DFT results

PBEsol run on Pb3Sn3S4Se2 (P3m1) finished: C44 = 50.64 GPa, Poisson's ratio (Voigt–Reuss–Hill average) = 0.267, longitudinal wave speed c_L in a polycrystal = 3.837 km/s, S-wave velocity of the polycrystalline material = 2.163 km/s, Debye temperature Θ_D from the average sound velocity = 243.4 K
r²SCAN run on CdPtSn (F-43m), on the lattice of MgPtSn finished: C44 = 28.48 GPa, Poisson's ratio (Voigt–Reuss–Hill average) = 0.403, longitudinal wave speed c_L in a polycrystal = 3.860 km/s, S-wave velocity of the polycrystalline material = 1.553 km/s, Debye temperature Θ_D from the average sound velocity = 190.3 K
PET-OMAD-S (machine-learned potential) run on Ag7Al (I4/mmm) finished: C44 = 50.60 GPa, Poisson's ratio (Voigt–Reuss–Hill average) = 0.347, longitudinal wave speed c_L in a polycrystal = 4.066 km/s, S-wave velocity of the polycrystalline material = 1.970 km/s, Debye temperature Θ_D from the average sound velocity = 259.4 K
PBEsol run on Li2BaP2 (I4/mmm) finished: C44 = 48.86 GPa, Poisson's ratio (Voigt–Reuss–Hill average) = 0.156, longitudinal wave speed c_L in a polycrystal = 5.322 km/s, S-wave velocity of the polycrystalline material = 3.398 km/s, Debye temperature Θ_D from the average sound velocity = 414.4 K
PET-OMat-S (machine-learned potential) run on Zr2Pt2PbSi (R3m) finished: C44 = 58.05 GPa, Poisson's ratio (Voigt–Reuss–Hill average) = 0.303, longitudinal wave speed c_L in a polycrystal = 4.483 km/s, S-wave velocity of the polycrystalline material = 2.384 km/s, Debye temperature Θ_D from the average sound velocity = 287.3 K
PET-OMat-S (machine-learned potential) run on Co5Al4Ge (P4/mmm) finished: C44 = 107.0 GPa, Poisson's ratio (Voigt–Reuss–Hill average) = 0.304, longitudinal wave speed c_L in a polycrystal = 6.358 km/s, S-wave velocity of the polycrystalline material = 3.374 km/s, Debye temperature Θ_D from the average sound velocity = 493.9 K
PET-OMat-S (machine-learned potential) run on Ta2V3Fe (R-3m) finished: C44 = 88.73 GPa, Poisson's ratio (Voigt–Reuss–Hill average) = 0.321, longitudinal wave speed c_L in a polycrystal = 5.382 km/s, S-wave velocity of the polycrystalline material = 2.766 km/s, Debye temperature Θ_D from the average sound velocity = 377.5 K
SevenNet-0 (machine-learned potential) run on TbSCl (P4/nmm) finished: C44 = 26.33 GPa, Poisson's ratio (Voigt–Reuss–Hill average) = 0.327, longitudinal wave speed c_L in a polycrystal = 4.479 km/s, S-wave velocity of the polycrystalline material = 2.270 km/s, Debye temperature Θ_D from the average sound velocity = 274.2 K